We ran r²SCAN on rhombohedral Zn3S2Se in R3m, rhombohedral and found that its cell volume V (hexagonal axes) is 741.6 Å³ and its number of atoms in the cell is 36.

When orthorhombic ZrCuCsS3 in Cmcm, orthorhombic is calculated with optB86b-vdW, the cell volume V (24 atoms) is 563.0 Å³ and the volume per atom is 23.46 Å³.

We ran LDA on Ca2PI in R-3m and found that its cell volume V (hexagonal axes) is 328.4 Å³, its number of atoms in the cell is 12 and its volume per atom is 27.36 Å³.

When tetragonal Cd2Na2AsP in P-4m2, tetragonal is calculated with r²SCAN, the cell volume V is 134.9 Å³ and the number of atoms in the cell is 6.

When orthorhombic ZnIr2Y2 in Immm, orthorhombic is calculated with r²SCAN, the cell volume V (10 atoms) is 199.3 Å³ and the volume per atom is 19.93 Å³.

When cubic ScAgS2 in Fd-3m, cubic is calculated with r2SCAN+rVV10, the cell volume V (Z = 16) is 1223 Å³ and the volume per atom is 19.11 Å³.

When orthorhombic WBa2O5 in Pnma, orthorhombic is calculated with r²SCAN, the cell volume V is 490.9 Å³ and the number of atoms in the cell is 32.

When Cd3MnS2Se2 in C2/m is calculated with r²SCAN, the cell volume V (Z = 2) is 336.0 Å³.

When iseite (Mo3Mn2O8) is calculated with revPBE, the cell volume V is 307.8 Å³, the number of atoms in the cell is 26 and the volume per atom is 11.84 Å³.

When Sc2ZnIn in P4/mmm is calculated with SevenNet-l3i5 (machine-learned potential), the cell volume V (Z = 1) is 83.14 Å³.

We ran r²SCAN on monoclinic Sn4CuFe3Sc4 in Pm, monoclinic and found that its cell volume V (Z = 1) is 231.4 Å³.

We ran PBEsol on Mg2HfFeRh4 in P4/mmm and found that its cell volume V is 117.7 Å³ and its number of atoms in the cell is 8.

We ran RPBE on orthorhombic PdS2 in Pbca (remark: it relaxed far from the starting structure) and found that its cell volume V is 369.7 Å³, its number of formula units Z is 4 and its volume per atom is 30.81 Å³.

We ran r²SCAN on tetragonal BST50 in P4mm, tetragonal and found that its cell volume V (10 atoms) is 124.3 Å³ and its volume per atom is 12.43 Å³.

We ran r²SCAN on rhombohedral bismuth ferrite in R3c, rhombohedral and found that its cell volume V (hexagonal axes, 30 atoms) is 373.5 Å³.

We ran r2SCAN+rVV10 on Zr(CN2)2 in Pbcn and found that its cell volume V is 415.8 Å³ and its number of formula units Z is 4.

When orthorhombic Pt3VTa2 in Pmma, orthorhombic is calculated with r²SCAN, the cell volume V (Z = 2) is 187.7 Å³.

We ran r²SCAN on cubic calcium titanate in Pm-3m, cubic and found that its cell volume V (5 atoms) is 57.51 Å³.

When NbN in Fm-3m is calculated with optB88-vdW, the cell volume V is 87.35 Å³ and the number of atoms in the cell is 8.

We ran r2SCAN+U+rVV10 on triclinic Co8(HPO2Cl)(H2PO2)7Cl8·8H2O in P1, triclinic and found that its cell volume V is 947.2 Å³ and its number of atoms in the cell is 80.

When monoclinic Sn5S2Se3 in C2/m, monoclinic is calculated with MACE-MPA-0 (machine-learned potential), the cell volume V is 533.5 Å³, the number of formula units Z is 2 and the volume per atom is 26.68 Å³.

When tetragonal Co2ZrSi2 in I4/mmm, tetragonal is calculated with PBE, the cell volume V (10 atoms) is 135.4 Å³.

When tetragonal BaFCl in P4/nmm, tetragonal is calculated with AM05, the cell volume V (6 atoms) is 140.6 Å³ and the volume per atom is 23.44 Å³.

When trigonal dititanium carbide in P-3m1, trigonal is calculated with HSE06, the cell volume V is 39.29 Å³ and the number of atoms in the cell is 3.